First-principles data

formula  space group  method  result
rhombohedral aluminum carbide  R-3m, rhombohedral  r2SCAN  mean surface energy of the equilibrium shape 1.47 J/m²; share of the equilibrium shape on its main form of face 60 %; flatness of the equilibrium shape 1.24; elongation of the equilibrium shape 1; sphericity of the equilibrium shape 0.84; formation energy of a 5 nm particle -0.069 eV per atom
ScNbO4  I-4  r2SCAN  mean surface energy of the equilibrium shape 0.94 J/m²; flatness of the equilibrium shape 1; sphericity of the equilibrium shape 0.82; formation energy of a 5 nm particle -3.221 eV per atom